{"compound": "CsNaMg2P2", "space_group": "P4mm", "method": "MACE-MPA-0 (machine-learned potential)", "unit cell volume [Å³]": 165.1, "number of formula units Z": 1}
{"compound": "rock-salt tin monotelluride", "method": "PBEsol", "conventional cell volume [Å³]": 248.4, "number of formula units Z": 4, "volume per atom [Å³]": 31.05}
{"compound": "Mg3MnRh4", "space_group": "Pmmm", "method": "r2SCAN", "unit cell volume (Z = 1) [Å³]": 115.7}
{"compound": "Th3Bi", "space_group": "P4/nmm", "method": "r2SCAN", "volume of the unit cell [Å³]": 266.5, "number of atoms in the cell": 8}
{"compound": "Y3Al2BN6", "space_group": "P3m1", "method": "PET-OMAD-S (machine-learned potential)", "unit cell volume [Å³]": 161.3, "number of atoms in the cell": 12, "volume per atom [Å³]": 13.44}
{"compound": "Zn2NBr", "space_group": "I-42d", "method": "HSE06", "cell volume V [Å³]": 287.2, "number of formula units Z": 4, "volume per atom [Å³]": 17.95}
{"compound": "fluorite-type CoSi2", "space_group": "Fm-3m", "method": "GFN1-xTB (tight binding)", "cell volume (Z = 4) [Å³]": 164.2, "volume per atom [Å³]": 13.68}
{"compound": "Sc4PS3", "space_group": "I4/mmm", "method": "r2SCAN", "volume of the unit cell [Å³]": 287.5, "number of formula units Z": 2, "volume per atom [Å³]": 17.97}
{"compound": "Ge2Te3", "space_group": "P-31m", "method": "r2SCAN+rVV10", "unit cell volume [Å³]": 336.0, "number of atoms in the cell": 10}
{"compound": "χ-WCo3", "method": "r2SCAN", "cell volume [Å³]": 92.00, "number of formula units Z": 2, "volume per atom [Å³]": 11.50}
{"compound": "In2PAs", "space_group": "P-4m2", "method": "PBE", "unit cell volume [Å³]": 111.3, "number of formula units Z": 1, "volume per atom [Å³]": 27.82}
{"compound": "W5TaNi2", "space_group": "P-4m2", "method": "HSEsol", "conventional cell volume [Å³]": 116.0, "number of atoms in the cell": 8}
{"compound": "tetragonal zirconium oxide", "method": "AM05", "unit cell volume [Å³]": 67.03, "number of formula units Z": 2, "volume per atom [Å³]": 11.17}
{"compound": "LiAlS2 (lithium aluminum disulfide)", "space_group": "R3m", "method": "PBE", "unit cell volume (hexagonal axes, Z = 3) [Å³]": 243.2, "volume per atom [Å³]": 20.27}
{"compound": "Lu2Y", "space_group": "P6/mmm", "method": "r2SCAN", "cell volume V (3 atoms) [Å³]": 91.89}
{"compound": "WMoO6", "space_group": "Fm-3m", "method": "PBE", "volume of the unit cell (32 atoms) [Å³]": 447.0}
{"compound": "ScCuSe2", "space_group": "C2/m", "method": "PBEsol", "unit cell volume (16 atoms) [Å³]": 317.8}
{"compound": "MoAs (molybdenum monoarsenide)", "space_group": "P4/nmm", "method": "r2SCAN", "cell volume [Å³]": 62.53, "number of atoms in the cell": 4, "volume per atom [Å³]": 15.63}
{"compound": "ordered Mg0.5Cd0.5S", "space_group": "I4_1/amd", "method": "PBEsol", "unit cell volume [Å³]": 299.2, "number of atoms in the cell": 16}
{"compound": "Ca2Zn6Si3", "space_group": "P-62m", "method": "r2SCAN", "unit cell volume [Å³]": 197.7, "number of formula units Z": 1}
{"compound": "2H-GaCuO2", "space_group": "P6_3/mmc", "method": "r2SCAN+D3(BJ)-ATM", "cell volume [Å³]": 86.48, "number of formula units Z": 2}
{"compound": "Ra3Ga2O6", "space_group": "I4/mmm", "method": "r2SCAN", "unit-cell volume [Å³]": 363.4, "number of atoms in the cell": 22}
{"compound": "Fe6InGe", "space_group": "P4/mmm", "method": "PET-OMat-S (machine-learned potential)", "unit cell volume (8 atoms) [Å³]": 103.4}
{"compound": "La2ZnO4", "space_group": "Pnma", "method": "r2SCAN", "unit cell volume (28 atoms) [Å³]": 482.4, "volume per atom [Å³]": 17.23}